First-principles data

r2SCAN meta-GGA predicts that tetragonal Ni₅Ir₄Ga₄ (space group I4/m) has a Ni 3d partial density of states at the Fermi level per eV per Ni atom of 0.80, an Ir 5d partial density of states at the Fermi level per eV per Ir atom of 0.70, a Ga 4s partial density of states at the Fermi level per eV per Ga atom of 0.035 and a Ga 4p partial density of states at the Fermi level per eV per Ga atom of 0.13.
HSE06 hybrid DFT predicts that triclinic C₂₆H₂₈Cl₂CuN₄Se₄ (space group P1̄) has a max abs(m) in Cu atomic spheres of 0.66 μB.
r2SCAN+SOC gives jadarite (NaLiHSiB₃O₈) a spin-splitting energy ΔE (VB) of 0.00 meV, a valence-band spin-splitting strength αv of 0.00 eV Å, a spin splitting ΔCB of 0.00 meV and a conduction-band spin-splitting constant α of 0.00 eV Å.
r2SCAN meta-GGA predicts that HfCo2Ga5 (space group I4/mmm) has an unscreened Drude ħω_p of 3.72 eV, a minimum Drude plasma frequency over polarization directions of 2.98 eV, a ħω of the lowest plasmon of 16.17 eV, an opaque-surface solar absorptance α_sol of 46 %, a T_lum (film thickness 10 nm) of 22 % and a hyperbolic bandwidth of 0.00 eV.
r2SCAN meta-GGA gives tetragonal ScNi₄As₂ (space group P4₂/mnm) a rigidity modulus of 66 GPa and an elastic modulus of 174 GPa.
r2SCAN meta-GGA predicts that rhombohedral Mg₃Rh₃Sn (space group R3̄m) has an interband ε2 at 3 eV of 7.6 and an interband ε2 at 5 eV of 6.7.
PET-OMat-S+D3(BJ) (machine-learned potential) predicts that a (010) slab of monoclinic Rb₂CdZn₂S₄ (space group C2/m) (slab thickness = 7.7 Å) has a surface formation energy of 0.65 J m⁻².
r2SCAN meta-GGA predicts that tetragonal Nb₂WMn (space group P4/mmm) has a Vzz(Nb) of -0.13 ×10²¹ V/m², a (Vxx − Vyy)/Vzz at the Nb site of 0.00, a size of the Nb NMR quadrupolar coupling CQ of 1.04 MHz, a maximum niobium nuclear quadrupole resonance (NQR) frequency of 0.174 MHz, a Vzz(W) of 9.58 ×10²¹ V/m² and a (Vxx − Vyy)/Vzz at the W site of 0.00.
DFT (PBEsol) gives monoclinic Pd₂Ni₃In₂ (space group C2/m) (remark: without LO-TO splitting) a highest Γ-point phonon frequency of 218 cm⁻¹.
r2SCAN meta-GGA gives Ta4NiGe (space group P4/mcc) an electron occupation of the 4p subshell per germanium atom of 3.0 and a band center ε_4p − EF of occupied Ge states of -4.41 eV.
DFT (PBEsol) gives orthorhombic SrCuMnGe₂ (space group F222) (I4̄m2 ordered phase) a computed bandgap of 0.00 eV.
r2SCAN+rVV10 predicts that monoclinic Cs₂TlBi₂ (space group C2/c) has a heat of formation of -0.40 eV per atom.
r2SCAN meta-GGA gives monoclinic Sc₂S₃ (space group C2/m) a one-dimensional r.m.s. amplitude of vibration of scandium atoms at 298 K of 0.086 Å and a one-dimensional r.m.s. amplitude of vibration of sulfur atoms at 298 K of 0.084 Å.
r2SCAN+rVV10 predicts that Sn4TeSeS2 (space group P2/m) has a heat of formation of -0.37 eV per atom.
r2SCAN meta-GGA gives orthorhombic Li₂PdO₂ (space group Immm) an average self-force constant of Li of 74 N/m, an average self-force constant of Pd of 328 N/m and an average self-force constant of O of 200 N/m.
r2SCAN+U predicts that monoclinic Ca₂MoF₈ (space group C2/m) has an rms displacement of F along the a axis at 298 K of 0.116 Å, an rms vibrational amplitude of F in the b direction at 298 K of 0.106 Å and an rms vibrational amplitude of fluorine in the c direction at 298 K of 0.122 Å.
EAM (force field) predicts that L12 ZrAl₃ (under an applied pressure of 6 GPa) has a lowest zone-centre optic mode frequency (negative when imaginary) of 129.4 cm⁻¹.
r2SCAN meta-GGA predicts that tetragonal MoCr₂Ni₉ (space group P4/mmm) has an unscreened Drude ħω_p of 3.03 eV, a minimum Drude plasma frequency over polarization directions of 2.18 eV, a −ε′/ε″ (633 nm) of 0.07, an opaque-surface solar absorptance α_sol of 34 %, a T_lum (film thickness 10 nm) of 11 % and a hyperbolic bandwidth of 0.00 eV.
r2SCAN+rVV10 gives P63mc ZnO(11-20) on I-42d CuGaS2(101) a work of separation W_sep of 0.868 J m⁻², a d_min (film–substrate) of 1.92 Å and an interface dipole barrier of -0.526 eV.
r2SCAN meta-GGA predicts that orthorhombic Mg₃Pd₄Ga₄ (space group Immm) has a stiffness matrix element C11 of 102 GPa, a stiffness matrix element C12 of 79.5 GPa, a stiffness matrix element C13 of 85.4 GPa, a stiffness matrix element C22 of 116 GPa, a stiffness matrix element C23 of 114 GPa and a stiffness matrix element C33 of 136 GPa.
HSE06 hybrid DFT predicts that Sr vacancy in SrCa8As6 (space group R-3) has an acceptor level (-/0) above Ev of 0.04 eV, an acceptor level (-/0) below Ec of 2.01 eV, a double acceptor level (2-/-) above Ev of 0.16 eV and a double acceptor level (2-/-) below Ec of 1.89 eV.
r2SCAN meta-GGA gives cubic V₆WGe (space group Pm3̄) a heat of formation of -0.18 eV per atom.
r2SCAN+rVV10 predicts that monoclinic BiInSeS₂ (space group P2₁/m) has an electron effective mass along b of 0.19 m_0, an electron effective mass perpendicular to the bc plane of 0.50 m_0 and an electron effective mass along c of 0.54 m_0.
r2SCAN meta-GGA predicts that cubic Y₁₂Co₆Si (space group Im3̄) has a local magnetic moment on Y of -0.13 μB and a local magnetic moment on Co of 0.95 μB.